Computed values

Al15 C12 Cr1 (space group R3m), double counting: fixed, bands: r2scan, kelvin: 600 / r2SCAN+DMFT at 600 K with a fixed double counting / relative DMFT spectral weight of the magnetic ions at the poorer gap edge (taken as 0 for no gap or a gap set by a wide band): 0.00 %